First-principles data

V6SiB [Pmc21]
functional: r2SCAN
density: 5.81 g/cm3
formation energy ΔEcp relative to the most competing phases: 164 meV atom⁻¹
atomisation energy per atom: 5.21 eV per atom
density of states at the Fermi energy: 0.59 per eV per atom

CsRb(ClO₃)₂ [C2/c, monoclinic]
functional: r²SCAN shifted to the HSE06 gap
n(589 nm) at 35° from c: 1.46
index of refraction along b at a wavelength of 589 nm: 1.61
n(589 nm) at 53° from the a axis: 1.61

ScPt₅Ge [P4/mmm, tetragonal]
functional: r²SCAN with the RPA's correction
average E_f of a set of vacancies after RPA correction: 2.01 eV

skutterudite IrAs₃ (100) on top of cubic BaSnO₃ (100)
functional: r²SCAN+rVV10
ideal work of separation (W_sep): 1.01 J/m2
closest atomic contact across the interface: 1.83 Å
interface dipole (ID): 1.05 eV